Computed values

According to r²SCAN+U, CsCoRhF6 (Imma) has an avg. Bader vol. (Cs) of 37.8 Å^3, an avg. Bader vol. (Co) of 9.0 Å^3, an avg. Bader vol. (Rh) of 12.1 Å^3 and an avg. Bader vol. (F) of 14.0 Å^3.